DFT results

Task: estimate the r²SCAN result for La4NiZn in F-43m.
Answer: interstitial electron count per f.u. 0.02